Compound  Theory  Remark  S_vib(300 K) [k_B per atom]  Zero point energy E_ZP [meV/atom]
Co–Zr–P amorphous alloy (60 at.% Co, 15 at.% Zr and 25 at.% P)  r²SCAN  a learned potential made the glass  3.36  41.2
a-Zr₀.₆Mg₀.₄Ox  r2SCAN+rVV10  a learned potential made the glass  2.16  69.2